First-principles data

* ordered Mg$_{0.5}$Zn$_{0.5}$O (No. 166), magnesium monovacancy: r²SCAN with HSE06 band edges (-/2-) double acceptor level above the valence band 1.37 eV, (-/2-) double acceptor level below the conduction band 3.10 eV
* ordered Hg$_{0.25}$Cd$_{0.75}$Se (No. 215): r²SCAN+rVV10 ⟨V$_{Bader}$⟩(Hg) 27.2 Å^3, ⟨V$_{Bader}$⟩(Cd) 22.2 Å^3, ⟨V$_{Bader}$⟩(Se) 33.6 Å^3
* calcium orthoplumbate (Ca$_{2}$PbO$_{4}$) (No. 55), (011) surface: DFT (r2SCAN) surface semilocal IP 4.93 eV, surface EA (semi-local DFT) 2.97 eV
* ordered KSn$_{0.5}$Ge$_{0.5}$Br$_{3}$ (No. 146): r²SCAN+rVV10 electron effective mass in the ab plane 0.63 m₀, electron effective mass along [001] 0.49 m₀